Simulation summary

the RPA on the volume (on r²SCAN's orbitals) run on Mg2Al2Te2S3 (P-3m1, no. 164) finished: equilibrium volume V0 within the random phase approximation (RPA) = 24.17 Å³/atom